DFT results

LDA run on ZnCdGePbAs4 [C2] (remark: doubtful: it includes the strain energy of another functional's geometry) finished: mixing energy relative to Zn2GePbAs4 and Cd2GePbAs4 in the I-42m structure = -0.018 meV/atom